DFT results

## SrAg2PbCl6 (space group R-3), at 3 GPa
PBEsol results
static dielectric constant: 10.0

## Au3Ag4Pd (space group No. 12)
r2SCAN results
elastic stiffness C46: -0.9 GPa

## Na2ZnGe (space group Cmcm)
r2SCAN results
elastic stiffness C11: 57.9 GPa
elastic stiffness C12: 4.8 GPa
elastic stiffness C13: 7.0 GPa
elastic stiffness C22: 58.1 GPa
elastic stiffness C23: 24.0 GPa
elastic stiffness C33: 52.5 GPa

## IrFeCr2N (space group No. 25)
r2SCAN results
mean atomic volume: 11.7 Å³ per atom

## Zn2CdO3 (space group No. 44)
HSE06 results
calculated smallest valence-to-conduction band separation at the same k-point: 1.71 eV
calculated Eg (with SOC): 1.70 eV

## zinc telluride (ZnTe) (space group No. 181), uniaxially strained by -1.6% along [1-100]
evGW0@r2SCAN results
calculated minimum direct energy gap: 1.615 eV
measured: unstrained ZnTe (F-43m): band gap = 2.3 eV (300 K)

## BaPd3Zn2 (space group P6/mmm)
r2SCAN results
ε1 at 633 nm: -0.74
dielectric loss factor ε″ at 633 nm wavelength: 17

## Zn2AgSr2 (space group No. 12)
r2SCAN results
imaginary part of the dielectric constant due to interband transitions at 0.5 eV: 100
imaginary part of the dielectric constant due to interband transitions at 0.75 eV: 51
imaginary part of the dielectric constant due to interband transitions at 1 eV: 32
imaginary part of the dielectric constant due to interband transitions at 1.25 eV: 22
imaginary part of the dielectric constant due to interband transitions at 1.5 eV: 14
imaginary part of the dielectric constant due to interband transitions at 2 eV: 8.9

## MnAgRbCl5 (space group No. 15)
r2SCAN+U+rVV10 results
magnetic moment per atom: 0.00 μ_B/atom

## NdNaO2 (space group No. 166)
SevenNet-l3i5 (machine-learned potential) results
B0: 73 GPa

## SnAl2InS6 (space group No. 15)
r2SCAN results
electric field gradient Vzz at In: -8.88 ×10²¹ V/m²
EFG asymmetry parameter η at the In site: 0.28
size of the In NMR quadrupolar coupling CQ: 166 MHz
highest In NQR frequency: 27.4 MHz
electric field gradient Vzz at Al: -0.54 ×10²¹ V/m²
EFG asymmetry parameter η at the Al site: 0.91

## YPd2Bi (space group Fm-3m)
r2SCAN results
reflection dip wavelength λ_dip: 420 nm
minimum reflectance of the dip: 31 %

## In(101) on ZrO2(−111) (baddeleyite structure)
r2SCAN+rVV10 with HSE06 band edges results
n-type barrier height: 1.08 eV

## SnCa2Se2S2 (space group No. 55)
r2SCAN results
formation energy per atom: -1.57 eV/atom

## Bi4Te3S3 (space group No. 160)
r2SCAN's bands fitted to HSE06's (with spin-orbit coupling) results
Eg of the adopted band structure in HSE06 with spin-orbit interaction: 0.06 eV

## Ti4NiZn5 (space group P4/mmm)
r2SCAN results
volume dependence of the magnetic moment, ∂ln m/∂ln V: 0.96
K: 122 GPa